With r²SCAN+rVV10 with HSE06 band edges, we obtain for an O vacancy defect in ZrMo2O8 (space group #12) (4i site at (0.16, 0, 0.28)) (remark: further charges may be stable) a ZPL for capture of a valence-band hole (initial charge state +1) of 2.98 eV, a mean phonon energy ħω for hole capture at q = +1 of 83 meV and a vertical emission energy for radiative hole capture by the +1 state of 1.78 eV.
With r²SCAN, we obtain for Sr2IrSiSe6 (space group P21) an atomic volume of 27 A^3/atom.
Calculations on C on the Si site in O-Al-Si glass (25 at.% Al and 12.5 at.% Si, balance O) with HSE06 (remark: this method failed its lab check; a learned potential made the glass; HSE06 spreads holes too much in silica; the carrier often lies away from the defect) yield a standard deviation over sites of the +1/0 transition level above the valence band edge of 0.26 eV.
With PBEsol, we obtain for Ti5Al2 (space group #12) (P = 6 GPa) a lowest Γ-point phonon frequency excluding acoustic modes (imaginary reported as negative) of 164.4 cm⁻¹.